Ni2CuAg5 (P2/m) was studied in r²SCAN (remark: another spin order may be lower), where its magnetic moment per formula unit equals 0.96 μB.

Within r2SCAN+U, Ba2MnTiO6 (Fm-3m) is found to have a magnetic moment per formula unit of 0.00 μB.

Within r²SCAN, KCoF3 (P4/mmm) is found to have a magnetic moment per formula unit of 0.00 μB.

Within r2SCAN+rVV10, InGaSbSe (P-3m1) is found to have a magnetic moment per formula unit of 0.00 μB.